First-principles data

Within DFT-r2SCAN, OsBeGe (space group #107) is found to have a unit cell volume of 72.78 Å³ and a number of atoms in the cell of 6.
Within GFN1-xTB (tight binding), SnSi3 (space group #31) is found to have a unit cell volume of 192.9 Å³ and a number of formula units Z of 2.
Cs2KRhF6 (space group #225) was studied in DFT-r2SCAN, where its unit cell volume equals 744.0 Å³ and its number of atoms in the cell equals 40.
Sn2SSe (space group #38) was studied in DFT (LDA), where its unit cell volume equals 191.1 Å³ and its number of formula units Z equals 2.